r2SCAN+rVV10 predicts that La2IrTe in R3m has a formation energy of -1.24 eV/atom.
r2SCAN+U gives CrRa2F6 in Cmce, #64 a formation energy of -3.65 eV/atom.
DFT (LDA) gives thortveitite-type In2Si2O7 a formation energy of -2.55 eV/atom.
TM gives ordered Cd0.875Hg0.125S in P3m1, #156 (remark: doubtful: it includes the strain energy of another functional's geometry) a formation energy of -0.54 eV/atom.
r2SCAN+U predicts that SnGa2FeO6 in P1, #1 has a formation energy of -1.92 eV/atom.
DFT-r2SCAN predicts that NdIr2B2 in Fddd has a formation energy of -0.83 eV/atom.
DFT-PBEsol gives SrCa3S4 in Cmmm a formation energy of -2.21 eV/atom.
DFT-r2SCAN gives HfAgRbS3 in P21/m, #11 a formation energy of -1.38 eV/atom.